{"compound": "monoclinic ZrO2", "space_group": "P21/c", "system": "C on O's site next to Cl on O's site", "method": "PBE0", "remark": "a level of C_O–Cl_O may be missing", "transition level ε(3+/4+) measured from the VBM [eV]": 3.00, "transition level ε(−/3+) measured from the VBM [eV]": 3.23, "transition level ε(2−/−) measured from the VBM [eV]": 5.56}
{"compound": "Ruddlesden-Popper Al₂La₂O₇Sr", "space_group": "I4/mmm, no. 139", "system": "Zr_La defect", "method": "HSE06", "remark": "further charges may be stable", "transition level ε(0/+) measured from the VBM [eV]": 4.35, "transition level ε(0/+) measured down from the CBM [eV]": 0.02}
{"compound": "HInO₄Se", "space_group": "P-1, no. 2", "system": "Cl_O defect, Wyck. 2i, x/a = 0.35, y/b = 0.88, z/c = 0.31", "method": "HSE06", "remark": "further charges may be stable", "transition level ε(−/+) measured from the VBM [eV]": 3.29, "transition level ε(−/+) measured down from the CBM [eV]": 1.87}
{"compound": "La₆MoO₁₂", "space_group": "R-3, no. 148", "system": "Moᵢ defect", "method": "r2SCAN with HSE06 band edges", "remark": "further charges may be stable", "transition level ε(5+/6+) measured from the VBM [eV]": 1.80, "transition level ε(5+/6+) measured down from the CBM [eV]": 1.92, "transition level ε(4+/5+) measured from the VBM [eV]": 2.03, "transition level ε(4+/5+) measured down from the CBM [eV]": 1.70, "transition level ε(3+/4+) measured from the VBM [eV]": 2.53, "transition level ε(3+/4+) measured down from the CBM [eV]": 1.19}
{"compound": "Mg₃Nb₂O₈", "space_group": "Cmce, no. 64", "system": "Co_Mg defect, Wyck. 8e, frac. coords [0.25, 0.13, 0.25]", "method": "r2SCAN with HSE06 band edges", "transition level ε(+/2+) measured from the VBM [eV]": 0.71, "transition level ε(+/2+) measured down from the CBM [eV]": 5.40, "transition level ε(0/+) measured from the VBM [eV]": 2.24, "transition level ε(0/+) measured down from the CBM [eV]": 3.87, "transition level ε(−/0) measured from the VBM [eV]": 4.71, "transition level ε(−/0) measured down from the CBM [eV]": 1.40}
{"compound": "BaKO₇Si₂Y", "space_group": "P2₁/c, no. 14", "system": "Hᵢ defect", "method": "r2SCAN with HSE06 band edges", "transition level ε(−/+) measured from the VBM [eV]": 3.96, "transition level ε(−/+) measured down from the CBM [eV]": 2.52}
{"compound": "Se₂TeZn₃", "space_group": "Cc, no. 9", "system": "Te_Zn defect, position 4a, x/a = 0.03, y/b = 0.41, z/c = 0.02", "method": "DD-RSH-CAM", "transition level ε(2−/−) measured from the VBM [eV]": 2.23, "transition level ε(2−/−) measured down from the CBM [eV]": 0.58}
{"compound": "Mg6Se5S", "space_group": "C2/m", "system": "F on Se's site, site 4g at 0 0.33 0", "method": "HSE06", "transition level ε(0/+) measured from the VBM [eV]": 2.76, "transition level ε(0/+) measured down from the CBM [eV]": 0.01}
{"compound": "GaN", "system": "Li_Ga-Ca_Ga", "method": "HSE06", "remark": "the host may rearrange around Ca_Ga–Li_Ga(0)", "transition level ε(2−/0) measured from the VBM [eV]": 1.34, "transition level ε(2−/0) measured down from the CBM [eV]": 1.86}
{"compound": "monoclinic HfO2", "space_group": "P21/c", "system": "Mg on Hf's site next to Nb on Hf's site", "method": "PBE0", "remark": "the host may rearrange around Mg_Hf–Nb_Hf(+1)", "transition level ε(−/+) measured from the VBM [eV]": 1.50}
{"compound": "BaCu₂GeS₄", "space_group": "P3₁21, no. 152", "system": "N_S defect, 6c (0.09, 0.76, 0.5)", "method": "r2SCAN with HSE06 band edges", "transition level ε(−/0) measured from the VBM [eV]": 0.84, "transition level ε(−/0) measured down from the CBM [eV]": 1.54}
{"compound": "N₂Sr₂Zn", "space_group": "I4/mmm, no. 139", "system": "Nᵢ defect", "method": "HSE06", "transition level ε(0/+) measured from the VBM [eV]": 0.62, "transition level ε(0/+) measured down from the CBM [eV]": 1.05, "transition level ε(−/0) measured from the VBM [eV]": 1.25, "transition level ε(−/0) measured down from the CBM [eV]": 0.42}